Computed values

r2SCAN meta-GGA predicts that CsBaPO$_4$ (No. 62) has an energy above the convex hull of 0.0 meV/atom, an atomization energy per atom of 5.35 eV/atom and a ρ$_{calc}$ of 4.98 g/cc.
AM05 gives CaO2 (I4/mmm) (remark: doubtful: it includes the strain energy of another functional's geometry) a heat of formation of -1.85 eV/atom. Experiment gives CaO2 (I4/mmm) a formation enthalpy of -661 kJ/mol, or -2.28 eV/atom (298 K).
r²SCAN with HSE06 band edges gives interstitial Cl in anatase TiO2 (I41/amd) (remark: further charges may be stable) a PL FWHM (300 K, hole capture, initial charge -1) of 0.64 eV.
r2SCAN meta-GGA gives a neutral Si monovacancy in CaAg$_2$GeSi (No. 107) (25-atom cell, from the pure elements) an E$_{form}$ of 1.16 eV.
r²SCAN+rVV10 gives PuHBr2 (P63/mmc) a magnetization M of 0.00 μB/atom.
r2SCAN meta-GGA predicts that Au4Ga3Sn (Pmm2) has a (ρλ)_max (worst transport axis) of 19.3 ×10⁻¹⁶ Ω m².
r2SCAN meta-GGA predicts that Pb2MoO4 (P-4) has a ρ$_{calc}$ of 8.30 g/cc, a decomposition energy ΔE$_d$ (compound minus competing phases) of 87 meV/atom and an atomization energy per atom of 4.84 eV/atom.
DFT (PBEsol) predicts that Co$_2$C (dicobalt carbide) (No. 58) has a bulk elastic modulus of 289 GPa.
strained cells' levels (r²SCAN, without spin-orbit coupling) gives BaSiAs2 (I-42d) (temperature: 600, bands: hse06, carriers: holes, doping: 19) a valence-band deformation potential of 1.9 eV.
r2SCAN meta-GGA gives RuSi$_4$P$_4$ (No. 1) (at 300 K) a 50% thermal conductivity accumulation frequency of 94 1/cm and a 90% thermal conductivity accumulation frequency of 179 1/cm.
r2SCAN meta-GGA gives MgRh$_3$ (No. 139) a Bader partial charge averaged over Mg sites of 1.61 e and a Bader partial charge averaged over Rh sites of -0.54 e.
HSE06 with spin–orbit coupling gives BaMgGe (No. 129) a relaxation-time-normalized electrical conductivity of the undoped crystal at 300 K of 24 ×10¹⁸ per Ω m s, a relaxation-time-normalized electrical conductivity of the undoped crystal at 600 K of 25 ×10¹⁸ per Ω m s and a relaxation-time-normalized electrical conductivity of the undoped crystal at 900 K of 27 ×10¹⁸ per Ω m s.